Calculated properties

We ran PET-OMAD-S (machine-learned potential) on PdRh₂Sn (No. 139) and found that its unit cell volume is 121.0 Å³ and its number of formula units Z is 2.

When AgAu₄Ni (No. 123) is calculated with DFT (r2SCAN), the cell volume (6 atoms) is 97.65 Å³.

We ran MACE-MPA-0+D3(BJ) (machine-learned potential) on H₂Lu₂SSe (No. 164) and found that its cell volume V (Z = 1) is 87.51 Å³ and its volume per atom is 14.58 Å³.

We ran DFT-PBEsol on Ga₂GeSnTi₂ (No. 99) and found that its unit cell volume is 105.5 Å³, its number of atoms in the cell is 6 and its volume per atom is 17.59 Å³.

When Ga4Se3Te3 (Cm) is calculated with PBE+D3(BJ), the unit cell volume is 490.7 Å³, the number of formula units Z is 2 and the volume per atom is 24.54 Å³.

When Sc3InO (Pmmm) is calculated with rev-vdW-DF2, the conventional cell volume (Z = 1) is 89.18 Å³.

When AgCaN₂Sc (No. 160) is calculated with DFT-PBEsol, the conventional cell volume (hexagonal axes) is 219.7 Å³ and the number of atoms in the cell is 15.

When LaYSi (I4/mmm) is calculated with DFT (r2SCAN), the unit-cell volume is 340.1 Å³ and the number of formula units Z is 4.

We ran DFT (r2SCAN) on O₁₂SnV₆ (No. 148) and found that its unit cell volume (hexagonal axes) is 569.4 Å³ and its number of atoms in the cell is 57.

When Eu₂OPo₂Rb₂ (No. 139) is calculated with r²SCAN+rVV10, the cell volume is 473.3 Å³ and the number of formula units Z is 2.

When Ag₃Sc₃Se₈Ti (No. 166) is calculated with DFT (r2SCAN), the cell volume (hexagonal axes) is 1033 Å³, the number of formula units Z is 3 and the volume per atom is 22.95 Å³.

When O₈Si₃Ti (No. 12) is calculated with DFT-PBEsol, the cell volume is 203.3 Å³ and the number of atoms in the cell is 24.